Calculated properties

[EAM (force field)] intermetallic Ti3Co2Au3 [P-62m]: volume of the conventional unit cell (8 atoms) = 129.9 Å³, volume per atom = 16.24 Å³
[GFN1-xTB (tight binding)] Al4SbAs3 [P-43m]: volume of the conventional unit cell = 180.7 Å³, number of formula units Z = 1
[r²SCAN] intermetallic MgVOsIr [F-43m]: volume of the conventional unit cell = 222.7 Å³, number of atoms in the cell = 16
[r²SCAN] radium strontium sulfide RaSr2S3 [P-3m1]: volume of the conventional unit cell (Z = 1) = 181.8 Å³
[rVV10] Ga3Pr3Ge2O10S3 [P-62c]: volume of the conventional unit cell (Z = 2) = 675.4 Å³
[r²SCAN] intermetallic V2CrMn [P4/mmm]: volume of the conventional unit cell = 50.84 Å³, number of atoms in the cell = 4
[rev-vdW-DF2] GeReS2Se2 [P3m1]: volume of the conventional unit cell (Z = 1) = 121.7 Å³
[r²SCAN] intermetallic Sr3Sn [Pnma]: volume of the conventional unit cell = 685.4 Å³, number of atoms in the cell = 16
[GGA-PBEsol] scheelite lutetium orthoniobate: volume of the conventional unit cell (24 atoms) = 281.0 Å³, volume per atom = 11.71 Å³
[HSE] ZnLiSbO4 [I-4]: volume of the conventional unit cell = 198.2 Å³, number of formula units Z = 2
[HSE] CdCu2GeTeS3 [Cm]: volume of the conventional unit cell (16 atoms) = 353.4 Å³, volume per atom = 22.09 Å³
[MACE-MPA-0 (machine-learned potential)] MnCdGe2As4 [I-4]: volume of the conventional unit cell (Z = 2) = 402.4 Å³, volume per atom = 25.15 Å³
[r²SCAN] niobium germanide Nb7Ge [Pm-3]: volume of the conventional unit cell = 141.8 Å³, number of formula units Z = 1
[GGA-PBEsol] Ga2InP2Sb [I-4m2]: volume of the conventional unit cell (Z = 2) = 294.1 Å³
[r²SCAN] intermetallic Pt2CuZn [P4/mmm]: volume of the conventional unit cell (Z = 1) = 55.24 Å³
[r²SCAN] InAl2P3 [Cc]: volume of the conventional unit cell = 530.4 Å³, number of formula units Z = 4
[GGA-PBEsol] molybdenum germanide Mo2Ge3 [C2/m]: volume of the conventional unit cell (Z = 2) = 150.8 Å³, volume per atom = 15.08 Å³
[GGA-PBEsol] SnZn2S2Se [Imm2]: volume of the conventional unit cell = 229.8 Å³, number of formula units Z = 2
[r²SCAN] intermetallic Y4Rh3Pt9 [R-3m]: volume of the conventional unit cell (hexagonal axes, Z = 9) = 2595 Å³
[r²SCAN] BaNd2Ti3O10 [Cmcm]: volume of the conventional unit cell = 839.0 Å³, number of atoms in the cell = 64
[GGA-PBEsol] intermetallic Ag4CuAl3 [P2/m]: volume of the conventional unit cell (8 atoms) = 123.6 Å³, volume per atom = 15.45 Å³
[rVV10] C20H10N4S2 [P-1]: volume of the conventional unit cell = 397.7 Å³, number of formula units Z = 1
[HSEsol] potassium lithium aluminum phosphide K2LiAlP2 [Ibam]: volume of the conventional unit cell = 538.3 Å³, number of atoms in the cell = 24
[r²SCAN] tin niobium oxide Sn7Nb12O44 [P-1]: volume of the conventional unit cell = 769.2 Å³, number of atoms in the cell = 63